Computed values

According to HSE06 + SOC, hole transport in In2 Mo1 O6 (P4<sub>2</sub>/mnm, #136) has a thermopower S with 1e+18 carriers/cm³ at 300 K of 579 uV/K, a thermopower S with 1e+19 carriers/cm³ at 300 K of 382 uV/K, a thermopower S with 1e+20 carriers/cm³ at 300 K of 194 uV/K and a thermopower S with 1e+21 carriers/cm³ at 300 K of 60 uV/K.

At the DFT-HSE06 level, an Al–Al defect pair (Al<sub>Y</sub>–Al<sub>Y</sub>) in bixbyite Y<sub>2</sub>O<sub>3</sub> (remark: shallow levels aren't counted) shows a lowest stable net charge of -1 e.

At the r²SCAN+rVV10 level, Ca1 I4 (P-1, #2) shows a mean Bader basin volume V<sub>Bader</sub> of Ca of 15.0 Å³ and a mean Bader basin volume V<sub>Bader</sub> of I of 45.7 Å³.

At the DFT-r2SCAN level, Na1 O6 Ru1 Y2 (P2<sub>1</sub>/c, #14) shows a shear modulus of 65 GPa and a Young modulus of 165 GPa.

According to DFT-HSE06, Y2UN3 (Immm) has a computed E<sub>g</sub> of 0.00 eV.

At the DFT-r2SCAN level, Al3 B1 C3 (P6<sub>3</sub>/mmc, #194) shows an ab-plane effective electron mass of 0.67 m0 and an electron effective mass m<sub>e</sub>* along the c direction of 0.74 m0.

At the MEAM (force field) level, MnFe3Co2 (Cmmm) (remark: without LO-TO splitting) shows a highest-frequency Γ mode without LO–TO splitting of 299 cm-1.

At the DFT-r2SCAN level, As2 Ba1 Cu4 (Cmmm, #65) (at a pressure of 10 GPa) (remark: without LO-TO splitting) shows a highest-frequency Γ mode without LO–TO splitting of 285 cm-1.

According to DFT-r2SCAN, Ta4Sn (C2/m) has a Ta 5d contribution to N(E<sub>F</sub>) in states per eV per Ta atom of 0.90, a Sn 5s contribution to N(E<sub>F</sub>) in states per eV per Sn atom of 0.057 and a Sn 5p contribution to N(E<sub>F</sub>) in states per eV per Sn atom of 0.13.

According to HSE06+D3(BJ), Se2 V1 Zn1 (P-4m2, #115) (cell parameters taken from VMnSe<sub>2</sub>) has a largest local spin magnetic moment μ<sub>spin</sub> of 2.457 μ_B.

According to DFT-r2SCAN, Cl8 Hg1 Li3 Na3 (R-3m, #166) has an E<sub>f</sub> of -1.81 eV atom⁻¹.

According to DFT-r2SCAN, L10 CoPt (+1% strain applied along the [001] axis) has an average strain perpendicular to the loading direction of -0.283 %.